Calculated properties

- CaLaMnTaO6 (space group Pc, #7): r2SCAN+U largest atomic moment 4.21 μB, magnetisation 0.00 T, lead of parallel spins over the best other order -5 meV per magnetic atom
- strontium nickel fluoride (Sr2NiF8) (space group C2/m, #12): r2SCAN+U nearest neighbours (Ni–F) 1.76 Å, nearest neighbours (Sr–F) 2.38 Å
- Ba-Sr-Ni-Ga compound BaSrNiGa (space group R3m, #160): r2SCAN+rVV10 quadrupole coupling size (Sr) 12.7 MHz, highest NQR line (Sr) 2.12 MHz, field gradient Vzz (Ni) 3.41 ×10²¹ V/m², field gradient's asymmetry (Ni) 0.00, quadrupole coupling size (Ni) 13.3 MHz, highest NQR line (Ni) 6.67 MHz
- Ca3Zn3Te2O12 (space group Ia-3d, #230), point defect Va_O: DD-RSH-CAM (remark: further charges may be stable) transition level above valence band (+2/+1) 3.36 eV, transition level below conduction band (+2/+1) 2.65 eV, transition level above valence band (+1/0) 3.56 eV, transition level below conduction band (+1/0) 2.45 eV
- In2AlNSb2 (space group I-4m2, #119): SCAN+rVV10 formation energy 0.1 eV/atom
- CsCl-type LuHg (space group Pm-3m, #221): r²SCAN bulk modulus 82 GPa
- Er-Tm-Au compound ErTmAu2 (space group P2_1/m, #11): r²SCAN density 13.34 g/cm³, energy above competing phases 12 meV/atom, states at Fermi level 0.79 per eV per atom
- Hf4GaGeC2 (space group P-6m2): GGA-PBEsol volume 16 Å³/atom